r2SCAN meta-GGA run on Al2MgRh3 [P4/mmm, no. 123] finished: energy above the convex hull = 6 meV/atom, E_coh per atom = 5.21 eV atom⁻¹, N(E_F) = 0.20 per eV per atom, band value of the electronic specific heat coefficient = 2.88 mJ/(mol K²), volumetric mass density = 7.84 g/cm^3
r2SCAN meta-GGA run on OOsSc3 [Cmcm, no. 63] finished: energy above the convex hull = 35 meV/atom, E_coh per atom = 6.14 eV atom⁻¹, N(E_F) = 0.69 per eV per atom, band value of the electronic specific heat coefficient = 8.10 mJ/(mol K²), volumetric mass density = 7.07 g/cm^3, formation energy with SOC = -1.522 eV atom⁻¹
r2SCAN meta-GGA run on Cu5ZnSb [P4/mmm] finished: energy above the convex hull = 92 meV/atom, E_coh per atom = 3.31 eV atom⁻¹, N(E_F) = 0.34 per eV per atom, band value of the electronic specific heat coefficient = 5.67 mJ/(mol K²), volumetric mass density = 8.44 g/cm^3, formation energy with SOC = 0.050 eV atom⁻¹
r2SCAN+rVV10 run on La3SbTe2 [Immm, no. 71] finished: energy above the convex hull = 0.0 meV/atom, E_coh per atom = 5.18 eV atom⁻¹, N(E_F) = 0.52 per eV per atom, band value of the electronic specific heat coefficient = 7.38 mJ/(mol K²), volumetric mass density = 6.44 g/cm^3, formation energy with SOC = -1.765 eV atom⁻¹
r2SCAN meta-GGA run on LuNi2B2 [C2/c] finished: energy above the convex hull = 0.0 meV/atom, E_coh per atom = 5.80 eV atom⁻¹, N(E_F) = 0.45 per eV per atom, band value of the electronic specific heat coefficient = 5.30 mJ/(mol K²), volumetric mass density = 9.02 g/cm^3
r2SCAN meta-GGA run on CaPd2In [P63/mmc] finished: energy above the convex hull = 10 meV/atom, E_coh per atom = 3.89 eV atom⁻¹, N(E_F) = 0.41 per eV per atom, band value of the electronic specific heat coefficient = 3.84 mJ/(mol K²), volumetric mass density = 7.38 g/cm^3
r2SCAN+rVV10 run on BaBi2HgK2 [Pmc2_1, no. 26] finished: energy above the convex hull = 0.0 meV/atom, E_coh per atom = 2.33 eV atom⁻¹, N(E_F) = 0.014 per eV per atom, band value of the electronic specific heat coefficient = 0.18 mJ/(mol K²), volumetric mass density = 6.26 g/cm^3, formation energy with SOC = -0.688 eV atom⁻¹
r2SCAN meta-GGA run on Th6Mn23-type Zr6Fe23 [Fm-3m] finished: energy above the convex hull = 5 meV/atom, E_coh per atom = 5.01 eV atom⁻¹, N(E_F) = 0.58 per eV per atom, band value of the electronic specific heat coefficient = 39.7 mJ/(mol K²), volumetric mass density = 7.50 g/cm^3
r2SCAN meta-GGA run on LaNiAuSi2 [I-4m2] finished: energy above the convex hull = 63 meV/atom, E_coh per atom = 4.97 eV atom⁻¹, N(E_F) = 0.43 per eV per atom, band value of the electronic specific heat coefficient = 5.05 mJ/(mol K²), volumetric mass density = 8.36 g/cm^3, formation energy with SOC = -0.716 eV atom⁻¹
r2SCAN meta-GGA run on CoGa5Nb [P4/mmm, no. 123] finished: energy above the convex hull = 76 meV/atom, E_coh per atom = 3.83 eV atom⁻¹, N(E_F) = 0.42 per eV per atom, band value of the electronic specific heat coefficient = 6.93 mJ/(mol K²), volumetric mass density = 7.83 g/cm^3
r2SCAN meta-GGA run on AuMgRh [Cmcm, no. 63] finished: energy above the convex hull = 114 meV/atom, E_coh per atom = 3.85 eV atom⁻¹, N(E_F) = 0.50 per eV per atom, band value of the electronic specific heat coefficient = 3.57 mJ/(mol K²), volumetric mass density = 11.33 g/cm^3, formation energy with SOC = -0.329 eV atom⁻¹
r2SCAN meta-GGA run on AgPd [I4_1/amd, no. 141] finished: energy above the convex hull = 0.0 meV/atom, E_coh per atom = 3.56 eV atom⁻¹, N(E_F) = 0.27 per eV per atom, band value of the electronic specific heat coefficient = 1.26 mJ/(mol K²), volumetric mass density = 11.12 g/cm^3